[PBE] LiZn (P4/mmm): unit cell volume = 29.80 Å³, number of atoms in the cell = 2
[r²SCAN+rVV10] Cu1 Mn1 P2 Zn1 (Cm): cell volume V (30 atoms) = 465.9 Å³, volume per atom = 15.53 Å³
[r2SCAN] Fe1 In8 Y2 (P4/mmm): cell volume (Z = 1) = 257.9 Å³, volume per atom = 23.45 Å³
[MACE-MPA-0 (machine-learned potential)] Fe7W (Im-3m): unit-cell volume (16 atoms) = 193.9 Å³
[r2SCAN] Al2 Nb1 Ti2 (R-3m): conventional cell volume (hexagonal axes) = 256.6 Å³, number of formula units Z = 3, volume per atom = 17.11 Å³
[r2SCAN] Ga3 Pt5 (Pbam): cell volume (16 atoms) = 238.1 Å³
[r2SCAN] ordered CaS0.5Se0.5 (I-42d): unit cell volume (16 atoms) = 531.7 Å³
[r2SCAN] Sr2PtAgAl4 (Amm2): cell volume V = 367.5 Å³, number of atoms in the cell = 16